First-principles data

Compound; Symmetry; System; Theory; Remark; Result
TlSe-type In₀.₅Ga₀.₅Se; I4/mcm, No. 140; -; r2SCAN+rVV10; -; "quadrupole coupling size (Ga) 5.41 MHz; highest NQR line (Ga) 2.70 MHz; field gradient Vzz (Se) -15.9 ×10²¹ V/m²; field gradient's asymmetry (Se) 0.66"
orthorhombic Y₂ReC₂; Pnma, No. 62; -; DFT-r2SCAN; -; "reflectance (450 nm) 43 %; reflectance (550 nm) 40 %; reflectance (633 nm) 41 %; reflectance (650 nm) 42 %"
monoclinic ordered SrSe₀.₂₅S₀.₇₅; C2/m, No. 12; vacancy on the S sublattice (V_S), 2d site at (0, 0.5, 0.5), at the chemical potential limit giving the lowest defect formation energy; r2SCAN+rVV10 with HSE06 band edges; further charges may be stable; formation energy with Fermi level in mid gap -0.69 eV
monoclinic Cs₃Nd₂HoTe₆; C2/m, No. 12; -; r2SCAN+rVV10; -; distance to the next valence band 0.00 eV
orthorhombic CaAg₃Al₂; Cmmm, No. 65; -; DFT-r2SCAN; -; volume 19.5 Å³ per atom
tetragonal Ta₂Rh₂InSb; I-42d, No. 122; electron carriers; HSE06 + SOC; -; "highest power factor over relaxation time (300 K) 7.5 ×10¹⁰ W/(m K² s); highest power factor over relaxation time (600 K) 19 ×10¹⁰ W/(m K² s); highest power factor over relaxation time (900 K) 33 ×10¹⁰ W/(m K² s)"
CaRu3O12; R3c; -; DFT-r2SCAN; -; "field gradient Vzz (Ca) 1.29 ×10²¹ V/m²; field gradient's asymmetry (Ca) 0.00; quadrupole coupling size (Ca) 1.27 MHz; highest NQR line (Ca) 0.273 MHz; field gradient Vzz (Ru) 8.14 ×10²¹ V/m²; field gradient's asymmetry (Ru) 0.60"
orthorhombic Y₄NCl₆; Pbam, No. 55; -; r2SCAN+rVV10; -; "states at the Fermi level per eV per atom of its element (Y 4d) 0.57; states at the Fermi level per eV per atom of its element (N 2p) 0.047; states at the Fermi level per eV per atom of its element (Cl 3p) 0.046"